We ran DFT (PBEsol) on CaCuSi2 (Cmcm) and found that its volume of the conventional unit cell is 286.0 Å³ and its number of formula units Z is 4.

When Ni3Co3Al2 (P-6m2) is calculated with SevenNet-l3i5 (machine-learned potential), the volume of the conventional unit cell is 90.85 Å³, the number of formula units Z is 1 and the volume per atom is 11.36 Å³.

We ran DFT (PBEsol) on MoNiCu2 (P4mm) and found that its volume of the conventional unit cell (4 atoms) is 48.23 Å³.

We ran r2SCAN meta-GGA on SrCaGa2N2 (P4mm) and found that its volume of the conventional unit cell is 103.9 Å³, its number of atoms in the cell is 6 and its volume per atom is 17.32 Å³.

When GaAlB2P4 (Amm2) is calculated with MACE-MPA-0+D3(BJ) (machine-learned potential), the volume of the conventional unit cell is 240.9 Å³, the number of formula units Z is 2 and the volume per atom is 15.06 Å³.

When Sr3Au2O4 (P-42_1c) is calculated with r2SCAN meta-GGA, the volume of the conventional unit cell (Z = 6) is 1021 Å³ and the volume per atom is 18.91 Å³.

We ran HSE06 hybrid DFT on IrRuNiSi3 (Pm) and found that its volume of the conventional unit cell is 150.6 Å³ and its number of formula units Z is 2.

When TiWO5 (I4mm) is calculated with PET-OMAD-S (machine-learned potential), the volume of the conventional unit cell is 243.3 Å³, the number of atoms in the cell is 14 and the volume per atom is 17.38 Å³.

We ran r2SCANh on rock-salt CaS (Fm-3m) and found that its volume of the conventional unit cell (Z = 4) is 184.8 Å³.

When TiSn2S4Se2 (P3m1) is calculated with r2SCAN+D3(BJ), the volume of the conventional unit cell (Z = 1) is 204.8 Å³ and the volume per atom is 22.76 Å³.

When Na2LiSbO4 (P-6m2) is calculated with revPBE, the volume of the conventional unit cell (Z = 1) is 115.4 Å³.

We ran PET-OMat-S (machine-learned potential) on La3FeGe (P4mm) and found that its volume of the conventional unit cell is 139.9 Å³ and its number of formula units Z is 1.